Formula, Space group, Case, Method, Remark, Result
CsCu3O2, P-3m1, -, r2SCAN, -, computed energy band gap 1.7 eV
HfScSn, P4/nmm, -, r2SCAN, -, shear modulus 39.1 GPa; Young's modulus E 102 GPa; Poisson's ratio 0.31; crystallographic density D_x 8.12 g/cm³; bulk modulus 87.8 GPa; universal anisotropic index 1.4
wurtzite aluminum nitride, P6_3mc, Li_{Al}-C_{N}, HSE06, C_N–Li_Al can rearrange into a lower defect; shallow levels aren't counted, minimum stable charge -3 e
aluminum vanadate (AlVO4), Fd-3m, -, PBEsol+U, -, average volume per atom 11 Å^3/atom